Simulation summary

monoclinic B₃CrMn₂O₉ (space group C2/c, No. 15) by DFT-HSE06 => total magnetization per formula unit 5.00 μB
monoclinic AuO₂₈Ta₃Y₁₂ (space group P2, No. 3) by r2SCANh => total magnetization per formula unit 0.00 μB
hexagonal CFe₆Ge₂ (space group P6̄2m, No. 189) by DFT-r2SCAN (remark: another spin order may be lower) => total magnetization per formula unit 13.11 μB
BiTa3O9 (space group Pnma) by r2SCAN+rVV10 => total magnetization per formula unit 0.00 μB
AgSi29N40 (space group P1) by HSEsol (remark: the magnetic order is undecided) => total magnetization per formula unit 1.00 μB
CoFe (space group C2/m) by optB86b-vdW+SOC => total magnetization per formula unit 0.59 μB
Li3RhO4 (space group Cmmm) by DFT-HSE06 (remark: not the ground state) => total magnetization per formula unit 2.0 μB
Ba2TiRuO6 (space group Fm-3m) by DFT-r2SCAN => total magnetization per formula unit 2.0 μB
rhombohedral Gd₃MoO₆ (space group R3̄, No. 148) by DFT-PBE => total magnetization per formula unit 18.0 μB
tetragonal AuCs₂Sn (space group I4̄2m, No. 121) by DFT-PBE => total magnetization per formula unit 0.00 μB
orthorhombic GeInN₃Zn (space group Pna2₁, No. 33) by DFT-r2SCAN => total magnetization per formula unit 0.00 μB
monoclinic CsFeMn₂O₆ (space group C2/m, No. 12) by r2SCAN+U (remark: the magnetic order is undecided) => total magnetization per formula unit 1.0 μB
tetragonal AuNi₂Zn (space group P4/mmm, No. 123) by DFT-HSE06 (remark: doubtful: the cell isn't fully relaxed) => total magnetization per formula unit 1.02 μB
tetragonal CoGa₂LaZn (space group I4̄m2, No. 119) by LAK (remark: another spin order may be lower) => total magnetization per formula unit 1.70 μB
trigonal CTa₂Te₂ (space group P3̄m1, No. 164) by r2SCAN+rVV10 => total magnetization per formula unit 0.00 μB
Mn3Si (space group Pm-3n) by DFT (LDA) (remark: other calculations of this phase find no net moment) => total magnetization per formula unit 0.87 μB